## PbHgS2 in P-4m2
TPSS results
unit cell volume (4 atoms): 126.3 Å³

## AlIn2As2Sb in P3m1
DFT-PBE results
unit cell volume (6 atoms): 179.0 Å³
volume per atom: 29.84 Å³

## Ni2Co in C2/m
PET-OMat-S (machine-learned potential) results
unit-cell volume: 129.4 Å³
number of atoms in the cell: 12

## AlB2-type TaB2 in P6/mmm
r²SCAN+SOC results
unit cell volume: 27.32 Å³
number of atoms in the cell: 3

## UPb2P2O10 in C2/m
DFT (r2SCAN) results
cell volume (30 atoms): 482.5 Å³

## Ti2CN in P-6m2
DFT-PBEsol results
unit cell volume (Z = 1): 45.25 Å³

## In3PAs2 in Pmm2
DFT-PBEsol results
cell volume V: 326.9 Å³
number of formula units Z: 2

## Zn4CuPt5 in P4/mmm
DFT (r2SCAN) results
cell volume V (Z = 1): 140.6 Å³

## Ni14Y3La in R3m
MACE-MPA-0 (machine-learned potential) results
unit-cell volume (hexagonal axes): 781.0 Å³
number of atoms in the cell: 54

## Sn4O in Pm-3m
r²SCAN+rVV10 results
conventional cell volume (Z = 1): 114.5 Å³
volume per atom: 22.90 Å³

## ScInP2O8 in I-4m2
hybrid DFT (HSE06) results
unit cell volume (24 atoms): 258.2 Å³
volume per atom: 10.76 Å³

## SnRu3Sc2 in Cmmm
DFT (r2SCAN) results
unit cell volume: 195.1 Å³
number of atoms in the cell: 12

## Sr2Ni2Al in Immm
BEEF-vdW results
cell volume (10 atoms): 237.5 Å³
volume per atom: 23.75 Å³

## Pb2PdLa in P4/mmm
PET-OMAD-S (machine-learned potential) results
volume of the unit cell (4 atoms): 100.9 Å³

## Au2Mn in I4/mmm
SevenNet-l3i5 (machine-learned potential) results
volume of the conventional unit cell: 102.2 Å³
number of formula units Z: 2
volume per atom: 17.04 Å³

## Ge2Bi2S5 in P-3m1
r²SCAN+rVV10 results
cell volume (Z = 1): 208.8 Å³